Computed values

* Ca2Zn3Se3TeS in No. 8: PET-OMat-S (machine-learned potential) cell volume V 527.5 Å³, number of atoms in the cell 20, volume per atom 26.38 Å³
* MnPt6Cu in Fm-3m: r2SCAN meta-GGA cell volume V 470.4 Å³, number of formula units Z 4
* LiGeBiSe3 in No. 156: HSE06 hybrid DFT cell volume V 142.8 Å³, number of atoms in the cell 6, volume per atom 23.80 Å³
* Ti2GaN in No. 166: AM05 cell volume V (hexagonal axes) 152.1 Å³, number of formula units Z 3
* AgHg2InSe4 in C2: GAM cell volume V 509.8 Å³, number of formula units Z 2, volume per atom 31.86 Å³
* MgCdZn4Te6 in P3m1: r2SCAN meta-GGA cell volume V (12 atoms) 363.5 Å³
* SnSiO4 in No. 65: PW91 cell volume V 122.1 Å³, number of formula units Z 2
* cementite-type Pd3Si: B3LYP cell volume V (16 atoms) 244.6 Å³, volume per atom 15.29 Å³
* Mg3CuAg2 in P4/mmm: r2SCAN meta-GGA cell volume V 102.5 Å³, number of formula units Z 1
* Ti5Mo in No. 65: DFT (PBEsol) cell volume V 196.0 Å³, number of formula units Z 2, volume per atom 16.33 Å³
* PtAl4Ga in No. 123: r²SCAN+SOC cell volume V (6 atoms) 105.7 Å³
* Ti2AgNiAl2 in P-6m2: DFT (PBEsol) cell volume V 89.10 Å³, number of atoms in the cell 6